Compound  Symmetry  Functional  Result
K2W3Mo3Te6  P21/m  r²SCAN+rVV10  volume of the unit cell 741.4 Å³; number of atoms in the cell 28; volume per atom 26.48 Å³
CsNbMoN₄  P31c  r2SCAN  volume of the unit cell (14 atoms) 297.2 Å³